Q: What does DFT-r2SCAN give for YGaTeO₆ (#163)?
A: The elastic stiffness C11 is 302 GPa, the elastic stiffness C12 is 134 GPa, the elastic stiffness C13 is 103 GPa, the elastic stiffness C33 is 204 GPa, the elastic stiffness C44 is 86.1 GPa and the elastic stiffness C15 is 26.9 GPa.

Q: What does DFT-r2SCAN give for BaLaF₅ (#15)?
A: The elastic stiffness C44 is 22.8 GPa, the elastic stiffness C55 is 41.1 GPa, the elastic stiffness C66 is 8.8 GPa, the elastic stiffness C15 is 10.1 GPa, the elastic stiffness C25 is 8.2 GPa and the elastic stiffness C35 is 9.3 GPa.

Task: estimate the DFT-r2SCAN result for Sr₂Pd₂Ag (#71).
Answer: elastic stiffness C11 101 GPa, elastic stiffness C12 63.1 GPa, elastic stiffness C13 32.2 GPa, elastic stiffness C22 84.5 GPa, elastic stiffness C23 36.3 GPa and elastic stiffness C33 90.1 GPa

Q: What does DFT-r2SCAN give for β-Ta₂N?
A: The elastic stiffness C11 is 509 GPa, the elastic stiffness C12 is 178 GPa, the elastic stiffness C13 is 210 GPa, the elastic stiffness C33 is 508 GPa, the elastic stiffness C44 is 176 GPa and the elastic stiffness C15 is -31.7 GPa.

Q: What does r²SCAN+U give for Mg₃Mn₂O₈ (#64)?
A: The elastic stiffness C44 is 57.7 GPa, the elastic stiffness C55 is 80.7 GPa and the elastic stiffness C66 is 67.5 GPa.

Q: What does DFT-r2SCAN give for Ba₃Au₄Ge₂ (#12)?
A: The elastic stiffness C46 is -1.4 GPa.

Q: What does DFT-r2SCAN give for Bi₂GaO₅ (#15)?
A: The elastic stiffness C46 is 9.0 GPa.

Task: estimate the r²SCAN+rVV10 result for BaAg2Te2 (P-3m1) (remark: elastically unstable).
Answer: elastic stiffness C11 68.6 GPa, elastic stiffness C12 34.8 GPa, elastic stiffness C13 30.3 GPa, elastic stiffness C33 67.3 GPa, elastic stiffness C44 -16.2 GPa and elastic stiffness C14 -5.2 GPa

Q: What does DFT-r2SCAN give for CuTaF₆ (#148)?
A: The elastic stiffness C15 is -1.5 GPa.

Task: estimate the DFT-r2SCAN result for La4GaGe3 (Pmm2).
Answer: elastic stiffness C44 36.2 GPa, elastic stiffness C55 28.5 GPa and elastic stiffness C66 69.0 GPa

Q: What does DFT-r2SCAN give for Sc4InC2S (P-6m2)?
A: The elastic stiffness C11 is 222 GPa, the elastic stiffness C12 is 61.5 GPa, the elastic stiffness C13 is 40.4 GPa, the elastic stiffness C33 is 219 GPa and the elastic stiffness C44 is 57.5 GPa.

Q: What does DFT-r2SCAN give for RhPt2Au (R-3m)?
A: The elastic stiffness C11 is 327 GPa, the elastic stiffness C12 is 166 GPa, the elastic stiffness C13 is 155 GPa, the elastic stiffness C33 is 319 GPa, the elastic stiffness C44 is 44.9 GPa and the elastic stiffness C14 is 18.8 GPa.